Calculated properties

- TaWAs2 (P21/c), 2 + 2 superlattice: HSE volume 17 Å³ per atom
- Eu₂BiH (#129): r²SCAN+rVV10 energy of formation -1.0 eV per atom
- strontium disulfate (#2), holes: r²SCAN with spin–orbit coupling (remark: The holes are so heavy that they may hop rather than move in bands, which the calculation assumes) Seebeck coefficient at 900 K (doping 1e+18 per cm³) 852 μV/K, Seebeck coefficient at 900 K (doping 1e+19 per cm³) 653 μV/K, Seebeck coefficient at 900 K (doping 1e+20 per cm³) 454 μV/K, Seebeck coefficient at 900 K (doping 1e+21 per cm³) 254 μV/K
- RuAsP (Pmn21), holes: HSE06 with spin–orbit coupling highest power factor over relaxation time (with a coefficient of at least 100 microvolt per K, 300 K) 26 ×10¹⁰ W/(m K² s)
- Ba₂GeBi₂ (#14): r²SCAN shifted to the HSE06 gap with spin–orbit coupling theoretical onset above band gap 0.39 eV, onset of direct absorption at 10 per μm 1.14 eV, direct absorption at 589 nm 38 per μm, efficiency of an ideal solar cell 0.5 μm thick by direct absorption 5.1 %
- Rb2GeOSeS (C2/m): r²SCAN+rVV10 distance to the next valence band 0.03 eV
- Ag₃CuS₂ (#141): r²SCAN field gradient Vzz (Cu) -7.98 ×10²¹ V/m², field gradient's asymmetry (Cu) 0.09, quadrupole coupling size (Cu) 42.4 MHz, highest NQR line (Cu) 21.2 MHz, field gradient Vzz (S) -4.00 ×10²¹ V/m², field gradient's asymmetry (S) 0.61
- YGe₃N₅ (#19): r²SCAN energy of formation -0.5 eV per atom
- iron(II) titanate (#9): r²SCAN+U rms displacement along one axis at 0 K (Fe) 0.042 Å, rms displacement along one axis at 0 K (Ti) 0.038 Å, rms displacement along one axis at 0 K (O) 0.054 Å
- AgFe₂S₃ (#14): r²SCAN electron density of states mass 3.9 m_e, effective density of conduction states at 300 K 1.9e+20 per cm³, distance to the next conduction band of its spin 0.00 eV, hole mass 3.0 m_e, hole density of states mass 2.7 m_e, effective density of valence states at 300 K 1.1e+20 per cm³
- Ni₁₄AlSb (#123): r²SCAN net spin moment (with spin-orbit coupling) 7.29 μB per formula unit
- DyCrTeO6 (P-31c): r²SCAN+U and HSE06 strongest infrared line 473 cm-1, strongest infrared line's intensity 2312 km/mol, total infrared intensity 6621 km/mol, highest polar longitudinal frequency 748 cm-1
- Ba₂Pt₄AgSn₃ (#115): r²SCAN field gradient Vzz (Ba) -2.19 ×10²¹ V/m², quadrupole coupling size (Ba) 12.5 MHz, highest NQR line (Ba) 6.30 MHz, field gradient Vzz (Ag) 4.41 ×10²¹ V/m², field gradient's asymmetry (Ag) 0.00
- Mn₂Ta₂O₇ (#12): r²SCAN+U mean phonon frequency (Mn) 182 cm-1, mean phonon frequency (Ta) 189 cm-1, mean phonon frequency (O) 429 cm-1
- ordered NiTe₀.₂₅S₀.₇₅ (#6), keeping the Be₄TeS₃ lattice: r²SCAN+rVV10 density of states within about 0.2 eV of the Fermi level 0.741 states/eV per atom
- BaLaTi₂O₆ (#123): r²SCAN+U quadrupole coupling size (La) 5.45 MHz, highest NQR line (La) 1.17 MHz